Simulation summary

Ag4Zn2In in #1 by r2SCAN => In 5p orbital occupancy per atom 3.0, indium 5p band centre (filled states only, Fermi level at zero) -3.37 eV
RbHoS2 in #166 by r2SCAN+rVV10 => ab-plane effective electron mass 0.48 m_e, effective electron mass in the c direction 0.66 m_e
CaBi2O4 in #139 by r2SCAN+rVV10 => energy barrier for interlayer sliding 10.52 meV/Å^2
BaBi2PdO5 in #127 by r2SCAN => directional harmonic mean hole mass ⟨1/mh*⟩⁻¹ 0.984 m_e, 50th-percentile optical transition energy 4.913 eV
BaPdSi3 in #107 by r2SCAN => average phonon frequency of the Ba atoms 108 cm-1, average phonon frequency of the Pd atoms 131 cm-1, average phonon frequency of the Si atoms 228 cm-1
ZnMnCrS4 in #74 by r2SCAN => ω_max 386 cm-1, ⟨ωph⟩ 225 cm-1, TD derived from the average phonon frequency 433 K, maximum phonon gap 0 cm-1, zero-point energy 41.9 meV atom⁻¹, heat capacity per unit mass at constant volume and 298 K 0.521 J/(g K)
HfTa2C3 in #71 by PBEsol + SOC => ρa(300 K) 15 μΩ cm, electrical resistivity along the b axis at 300 K 16 μΩ cm, ρ (I ∥ c) at 300 K 17 μΩ cm
amorphous Si54Y26Mg20 oxide by r2SCAN with HSE06's shift (remark: a learned potential made the glass) => computed Tauc optical gap 6.401 eV, index of refraction (n) for 633 nm light 1.662
Pb4Zr3GeO12 in #160 by HSE06 => computed band gap Eg 4.06 eV
Ti4ZnSnN2 in #187 by r2SCAN => average partial charge on titanium by Bader partitioning 1.44 e, average partial charge on zinc by Bader partitioning -0.96 e, average partial charge on tin by Bader partitioning -0.92 e, average partial charge on nitrogen by Bader partitioning -1.93 e
Cu7Sn in #225 by rSCAN => DOS near EF (about ±0.2 eV) 0.280 states/eV per atom
SnTe (110) covered by LaGaO3 (001) by r2SCAN+rVV10 => work of separation (WoS) 0.614 J/m2, minimum atom–atom distance between film and substrate 2.19 Å, dipole-induced potential shift at the interface -0.245 eV